DFT results

r²SCAN+rVV10 gives Na2AgPaBr8 (P2/m) a hole mass (along [101]) of 0.96 m_e and a hole mass (along b) of 1.3 m_e.